Computed values

CaGaGeN3 (Cc)
functional: HSE06
conventional cell volume (24 atoms): 309.8 Å³

Gd3Sc3OsPd2 (P-62m)
functional: r²SCAN
unit-cell volume: 205.3 Å³
number of atoms in the cell: 9

Ta4SbSe (Cmmm)
functional: r²SCAN
cell volume: 540.2 Å³
number of atoms in the cell: 24

GeSbAsTe (R3m)
functional: vdW-DF3-opt2
unit-cell volume (hexagonal axes, Z = 3): 324.1 Å³